{"formula": "monoclinic HfO2", "sg": "No. 14", "case": "N substitutional on O adjacent to a Ba substitutional on Hf", "xc": "hybrid DFT (HSE06)", "remark": "Ba_Hf–N_O(0) has rearranged away from the named sites; the host may rearrange around Ba_Hf–N_O(0)", "metastable transition level above valence band (+1/0) [eV]": 1.99, "metastable transition level below conduction band (+1/0) [eV]": 3.70, "metastable transition level above valence band (0/-1) [eV]": 1.94, "metastable transition level below conduction band (0/-1) [eV]": 3.75}
{"formula": "wurtzite AlN", "sg": "No. 186", "case": "Y substitutional on Al adjacent to a Li substitutional on Al", "xc": "DFT (r2SCAN)", "metastable transition level above valence band (0/-1) [eV]": 0.67}